1. Zr4FeZn (P4/mcc): r²SCAN volume of the conventional unit cell 235.4 Å³, number of formula units Z 2
2. KNaCoBr4 (No. 11): r2SCAN+U+rVV10 volume of the conventional unit cell 418.5 Å³, number of formula units Z 2
3. As2O2Se (No. 139): MACE-MPA-0 (machine-learned potential) volume of the conventional unit cell (10 atoms) 148.0 Å³
4. Nb2S5 (No. 15): GGA-PBEsol volume of the conventional unit cell 571.1 Å³, number of formula units Z 4
5. BaGe (No. 2): GGA-PBEsol volume of the conventional unit cell (8 atoms) 236.5 Å³, volume per atom 29.56 Å³
6. Mn5Ge3N8 (No. 1): r²SCAN volume of the conventional unit cell 187.4 Å³, number of formula units Z 1
7. Sc3Rh2Pt (No. 123): rev-vdW-DF2 volume of the conventional unit cell (6 atoms) 101.3 Å³
8. BaAuSn3 (I4mm): r2SCAN+rVV10 volume of the conventional unit cell 280.9 Å³, number of formula units Z 2